Y₆GeAs₅ (No. 12) by DFT (r2SCAN) => lightness in the CIE L*a*b* color space 62, CIELAB a* 2, CIELAB b* 1, CIELAB chroma C* 2
CaRh₆SiP₃ (No. 187) by DFT (r2SCAN) => lightness in the CIE L*a*b* color space 76, CIELAB a* 2, CIELAB b* -2, CIELAB chroma C* 3
YZr₂B₆ (No. 191) by DFT (r2SCAN) => lightness in the CIE L*a*b* color space 74, CIELAB a* -4, CIELAB b* 2, CIELAB chroma C* 5
Cu₅Au₆Ga (No. 71) by DFT (r2SCAN) => lightness in the CIE L*a*b* color space 86, CIELAB a* 5, CIELAB b* 17, CIELAB chroma C* 17
Mn3InC (Pm-3m) by DFT (r2SCAN) => lightness in the CIE L*a*b* color space 75, CIELAB a* 0.00, CIELAB b* 3, CIELAB chroma C* 3
Mg₄Ir₂In₅ (No. 10) by DFT (r2SCAN) => lightness in the CIE L*a*b* color space 87, CIELAB a* 0.00, CIELAB b* 4, CIELAB chroma C* 4
LaAgSn (No. 194) by DFT (r2SCAN) => lightness in the CIE L*a*b* color space 73, CIELAB a* -1, CIELAB b* 4, CIELAB chroma C* 4
Ce2SbO2 (I4/mmm) by DFT (r2SCAN) => lightness in the CIE L*a*b* color space 62, CIELAB a* 0.00, CIELAB b* 7, CIELAB chroma C* 7
Zr2As2TeSe (Imm2) by DFT (r2SCAN) => lightness in the CIE L*a*b* color space 72, CIELAB a* 0.00, CIELAB b* 3, CIELAB chroma C* 3
Sr3Fe2ScO9 (P-3m1) by r2SCAN+U => lightness in the CIE L*a*b* color space 51, CIELAB a* 6, CIELAB b* -10, CIELAB chroma C* 12
Pd₆GaTe (No. 123) by DFT (r2SCAN) => lightness in the CIE L*a*b* color space 84, CIELAB a* 1, CIELAB b* 1, CIELAB chroma C* 1
LaYCuAg (P4mm) by DFT (r2SCAN) => lightness in the CIE L*a*b* color space 73, CIELAB a* 9, CIELAB b* -5, CIELAB chroma C* 11